First-principles data

Within r2SCAN+rVV10, the (100) surface of K3AuO (Pm-3m) (ending in half a plane of KAu over K2O) is found to have a directionally averaged tensile surface stress of 0.1 N/m.
Within DFT-r2SCAN, a (110)-oriented CaFe4Al8 surface (I4/mmm, no. 139) (terminated by a half layer of CaFe2 over 2 Al) is found to have a directionally averaged tensile surface stress of 0.6 N/m.
a (001)-oriented SmPdSn surface (Pnma, no. 62) (terminated by Sm over PdSn) was studied in DFT-r2SCAN, where its directionally averaged tensile surface stress equals 1.5 N/m.
Within DFT-r2SCAN, a (110)-oriented L21 ScPd2In surface (terminated by ScPd2In over ScPd2In) is found to have a directionally averaged tensile surface stress of 1.8 N/m.